DFT results

According to r²SCAN+rVV10, TlSrPO4 [P2_1/m] has a volume of the unit cell (Z = 2) of 238.3 Å³.

According to r²SCAN, cesium hexafluorostannate (Cs2SnF6) [Fm-3m] has a volume of the unit cell of 758.4 Å³, a number of formula units Z of 4 and a volume per atom of 21.07 Å³.

According to LDA, NaBSiS4 [I-4] has a volume of the unit cell of 269.1 Å³ and a number of atoms in the cell of 14.

At the PBE level, ScZn3Ag4 [Im-3m] shows a volume of the unit cell of 277.1 Å³, a number of atoms in the cell of 16 and a volume per atom of 17.32 Å³.

According to HSE06, TaNb2Mo3 [Cmmm] has a volume of the unit cell of 197.5 Å³ and a number of formula units Z of 2.

According to PBEsol, RbIn3 [I-4m2] has a volume of the unit cell (24 atoms) of 821.2 Å³ and a volume per atom of 34.21 Å³.

At the WC level, 15R-zinc sulfide shows a volume of the unit cell (hexagonal axes) of 592.2 Å³ and a number of formula units Z of 15.

According to Stillinger-Weber (force field), HgCdS2 [R3m] has a volume of the unit cell (hexagonal axes) of 299.8 Å³ and a number of formula units Z of 3.

At the r²SCAN level, rutile GeO2 [P42/mnm] shows a volume of the unit cell of 55.83 Å³, a number of formula units Z of 2 and a volume per atom of 9.306 Å³.

According to rSCAN, nickel disilicide (NiSi2) [Fm-3m] has a volume of the unit cell of 156.8 Å³ and a number of atoms in the cell of 12.

At the HSE06 level, YZrPt6 [P4/mmm] shows a volume of the unit cell (Z = 1) of 132.4 Å³ and a volume per atom of 16.55 Å³.

At the r²SCAN level, ScGa2Ge [P4/mmm] shows a volume of the unit cell (Z = 1) of 69.40 Å³.